Simulation summary

formula  space group  theory  result
RbCaCO3F  P-6m2  r²SCAN  conventional cell volume (Z = 1) 104.7 Å³
Ge<sub>5</sub>S<sub>4</sub>Se  #139  LDA  conventional cell volume 382.6 Å³; number of formula units Z 2
CuTeSeCl  #14  r2SCAN+D4  conventional cell volume 410.4 Å³; number of formula units Z 4; volume per atom 25.65 Å³
Cs<sub>2</sub>Co<sub>2</sub>S<sub>2</sub>Cl  #139  r2SCAN+rVV10  conventional cell volume 333.9 Å³; number of atoms in the cell 14; volume per atom 23.85 Å³
LuMo<sub>5</sub>  #123  PBEsol  conventional cell volume (6 atoms) 99.30 Å³; volume per atom 16.55 Å³
Na<sub>3</sub>VO<sub>8</sub>  #121  PBEsol  conventional cell volume (24 atoms) 279.3 Å³
Fe<sub>2</sub>CoAl<sub>2</sub>B<sub>2</sub>  #65  r²SCAN  conventional cell volume 137.8 Å³; number of formula units Z 2
Cs<sub>2</sub>CdSnBr<sub>2</sub>Cl<sub>4</sub>  #139  rev-vdW-DF2  conventional cell volume (20 atoms) 679.5 Å³; volume per atom 33.98 Å³
NaV<sub>3</sub>O<sub>7</sub>  #5  r2SCAN+U  conventional cell volume 278.1 Å³; number of formula units Z 2
Fe7Co  Pmmm  rVV10  conventional cell volume (8 atoms) 92.46 Å³
CoAg<sub>6</sub>  #166  PET-OMat-S (machine-learned potential)  conventional cell volume (hexagonal axes) 358.3 Å³; number of formula units Z 3
Lu<sub>2</sub>O<sub>2</sub>IF  #63  HSEsol  conventional cell volume 481.7 Å³; number of formula units Z 4; volume per atom 20.07 Å³
YCoO3  Pnma  r²SCAN  conventional cell volume 204.4 Å³; number of formula units Z 4
CaMg<sub>2</sub>Hg<sub>3</sub>O<sub>6</sub>  #12  PBEsol  conventional cell volume (Z = 2) 345.9 Å³
MgCdS2  P3m1  PBE  conventional cell volume 97.84 Å³; number of formula units Z 1; volume per atom 24.46 Å³
Nb<sub>2</sub>Mo<sub>5</sub>  #12  PBEsol  conventional cell volume (Z = 2) 222.4 Å³
In<sub>5</sub>AlP<sub>5</sub>As  #156  GFN1-xTB (tight binding)  conventional cell volume 309.2 Å³; number of atoms in the cell 12
Fr<sub>4</sub>Sr<sub>3</sub>F<sub>10</sub>  #139  r²SCAN  conventional cell volume (34 atoms) 785.1 Å³
brownmillerite Ca<sub>2</sub>Fe<sub>2</sub>O<sub>5</sub>  -  revPBE  conventional cell volume 465.5 Å³; number of formula units Z 4
Co<sub>2</sub>Ru<sub>5</sub>  #63  r²SCAN  conventional cell volume 1796 Å³; number of formula units Z 20; volume per atom 12.83 Å³
ZrCo<sub>2</sub>P<sub>2</sub>  #139  HSE12  conventional cell volume (Z = 2) 125.0 Å³; volume per atom 12.50 Å³
ThPt<sub>2</sub>Si<sub>2</sub>  #129  r²SCAN  conventional cell volume (10 atoms) 179.3 Å³
Y2Ir5SnSi2  P4/mbm  r²SCAN  conventional cell volume (Z = 2) 335.0 Å³
Ti2MoCN2  I4/mmm  PBEsol  conventional cell volume (12 atoms) 115.6 Å³
MgMo<sub>2</sub>Au<sub>3</sub>  #123  SevenNet-l3i5 (machine-learned potential)  conventional cell volume (6 atoms) 103.0 Å³; volume per atom 17.16 Å³
L12 CrNi<sub>3</sub>  -  r²SCAN  conventional cell volume 43.92 Å³; number of formula units Z 1
SrAg<sub>2</sub>GeS<sub>2</sub>Se<sub>2</sub>  #1  PBEsol  conventional cell volume 371.9 Å³; number of formula units Z 2; volume per atom 23.24 Å³
Pd<sub>3</sub>In  #221  r²SCAN  conventional cell volume 63.96 Å³; number of formula units Z 1
KLaRu<sub>2</sub>O<sub>6</sub>  #44  PBEsol  conventional cell volume 237.7 Å³; number of formula units Z 2
TaWCo<sub>4</sub>  #186  EAM (force field)  conventional cell volume 155.1 Å³; number of formula units Z 2
WMoO<sub>2</sub>S<sub>2</sub>  #26  r2SCAN+rVV10  conventional cell volume 171.8 Å³; number of atoms in the cell 12
LiCu<sub>2</sub>  #191  r²SCAN  conventional cell volume 36.98 Å³; number of atoms in the cell 3